Calculated properties

Ru8Ga (I4/mmm)
functional: PBEsol
unit cell volume: 243.0 Å³
number of atoms in the cell: 18

Co$_{3}$Ag$_{3}$Sn$_{2}$ (Pmm2, no. 25)
functional: PET-OMat-S (machine-learned potential)
cell volume (Z = 1): 130.6 Å³